First-principles data

Au₄Cu₄Pd₅ in I4/m
functional: r2SCAN
energy above the hull (EAH): 38 meV per atom
crystal binding energy relative to isolated atoms: 3.93 eV atom⁻¹
DOS at the Fermi level: 0.38 per eV per atom
γ_band: 11.6 mJ/(mol K²)
D_calc: 13.65 g/cm³
formation enthalpy with spin-orbit coupling: -0.102 eV atom⁻¹

L12 trinickel aluminide (Ni3Al)
functional: r2SCAN
energy above the hull (EAH): 0.0 meV per atom
crystal binding energy relative to isolated atoms: 4.81 eV atom⁻¹
DOS at the Fermi level: 0.51 per eV per atom
γ_band: 4.80 mJ/(mol K²)
D_calc: 7.69 g/cm³
expt.: cohesive energy = 4.62 eV per atom (L1_2), Sommerfeld coefficient = 10.74 ×10⁻⁴ k_B/K per atom for Ni3Al (Cu3Au type, zero field, fit with spin-fluctuation term, low-temperature heat capacity), density = 7.4 g/cm³ (L12)